Simulation summary

- monoclinic Li2YNpCl8 (lithium yttrium neptunium chloride) (P2/m, No. 10): r2SCAN+rVV10 cell volume 301.3 Å³, number of atoms in the cell 12
- rhombohedral Sc2CaSnO6 (scandium calcium tin oxide) (R3, No. 146): rigid-ion Morse (force field) unit cell volume (hexagonal axes, 30 atoms) 372.6 Å³
- triclinic AuCoF6 (gold cobalt fluoride) (P-1, No. 2): r2SCAN+rVV10 volume of the conventional unit cell 102.9 Å³, number of formula units Z 1
- Cd3Hg3Se2Te4 (Cm): PET-MAD-S 1.6 (machine-learned potential) unit cell volume (Z = 2) 798.1 Å³
- orthorhombic Al2PAs (Pmn21, No. 31): GFN1-xTB (tight binding) volume of the conventional unit cell (8 atoms) 171.6 Å³
- AuCuIn2O2Se2 (P-4m2): TM unit cell volume (Z = 1) 133.0 Å³
- orthorhombic Sn3GeO8 (Cmmm, No. 65): MACE-MPA-0 (machine-learned potential) conventional cell volume 283.5 Å³, number of formula units Z 2
- Zr4TiSiSb2 (I4/mcm): r2SCAN cell volume V 646.4 Å³, number of formula units Z 4, volume per atom 20.20 Å³
- Cd2Zn3S4Se (Imm2): r2SCAN+rVV10 conventional cell volume 441.5 Å³, number of formula units Z 2
- cubic Ni2SiO4 (Fd-3m, No. 227): MACE-MPA-0 (machine-learned potential) volume of the conventional unit cell 539.4 Å³, number of atoms in the cell 56, volume per atom 9.632 Å³
- TaCo2As3 (P-6m2): r2SCAN+rVV10 cell volume V (Z = 1) 88.20 Å³
- face-centered cubic Ag: PBE+D3 cell volume V (4 atoms) 66.92 Å³
- tetragonal Mg2CdTe3 (magnesium cadmium telluride) (P42/mmc, No. 131): r2SCAN unit cell volume 511.3 Å³, number of formula units Z 2
- tetragonal Fe-Ni compound FeNi3 (I4/mmm, No. 139): r2SCAN+rVV10 cell volume V 85.80 Å³, number of atoms in the cell 8, volume per atom 10.72 Å³
- Ag6STeCl2 (C2): PBE unit-cell volume (20 atoms) 492.7 Å³
- orthorhombic BaMgSi (barium magnesium silicide) (Pnma, No. 62): r2SCAN conventional cell volume 333.4 Å³, number of formula units Z 4
- orthorhombic La-Ni-Pt-Ga compound LaNi3PtGa6 (Amm2, No. 38): SevenNet-0 (machine-learned potential) volume of the conventional unit cell 351.8 Å³, number of formula units Z 2
- tetragonal Nb2VPb5Te2 (niobium vanadium lead telluride) (P4/mmm, No. 123): r2SCAN+rVV10 cell volume (Z = 1) 259.3 Å³
- rhombohedral Ga2ZnO4 (gallium zinc oxide) (R3m, No. 160): PBE cell volume V (hexagonal axes, 21 atoms) 234.0 Å³
- orthorhombic Mn6AlGa2Si3 (manganese aluminum gallium silicide) (Immm, No. 71): r2SCAN (remark: doubtful) conventional cell volume (Z = 2) 299.0 Å³
- monoclinic YCN (C2/m, No. 12): r2SCAN conventional cell volume (Z = 4) 170.1 Å³
- triclinic Mo9Ni7P6 (molybdenum nickel phosphide) (P-1, No. 2): r2SCAN unit cell volume 276.1 Å³, number of atoms in the cell 22
- hexagonal BaTiS3 (P63/mmc): SevenNet-0 (machine-learned potential) volume of the unit cell 235.6 Å³, number of atoms in the cell 10
- monoclinic CdSbS2Br (C2/m, No. 12): r2SCAN+rVV10 conventional cell volume (Z = 4) 490.4 Å³